At the vdW-DF level, LaAu₃O₄ in Pm3̄n, #223 shows a unit cell volume (Z = 2) of 253.0 Å³ and a volume per atom of 15.81 Å³.
According to DFT (r2SCAN), Fe₃Zn₄ in I4/mmm, #139 has a unit cell volume (Z = 2) of 182.6 Å³.
According to DFT (r2SCAN), TiW₂TaCo₈ in P3m1, #156 has a unit cell volume (Z = 1) of 149.5 Å³.
According to rev-vdW-DF2, Sr2IrN3 in Immm has a unit cell volume (12 atoms) of 189.8 Å³.
At the PET-OMat-S (machine-learned potential) level, AuCuIn₂Te₄ in C2, #5 shows a unit cell volume of 524.6 Å³ and a number of atoms in the cell of 16.
According to rev-vdW-DF2, PbCd₄SeTe₄ in R3m, #160 has a unit cell volume (hexagonal axes) of 1107 Å³ and a number of formula units Z of 3.
At the DFT (r2SCAN) level, ThVO₄F in Cmce, #64 shows a unit cell volume of 911.7 Å³ and a number of formula units Z of 8.
According to PET-OMat-S (machine-learned potential), MnCr₂O₄ (manganese(II) chromite) in I4₁md, #109 (remark: doubtful) has a unit cell volume of 318.8 Å³ and a number of formula units Z of 4.
At the MS1 level, BaPbF2Br2 in P4mm shows a unit cell volume of 145.9 Å³, a number of atoms in the cell of 6 and a volume per atom of 24.32 Å³.
At the r2SCAN+rVV10 level, Be7SiB2C2 in P-4m2 shows a unit cell volume (12 atoms) of 91.68 Å³.
At the DFT (r2SCAN) level, MgHf2Co2 in P4/mbm shows a unit cell volume of 166.7 Å³, a number of atoms in the cell of 10 and a volume per atom of 16.67 Å³.
At the r2SCAN+D4 level, P (elemental phosphorus) in P2/m, #10 shows a unit cell volume (4 atoms) of 80.42 Å³.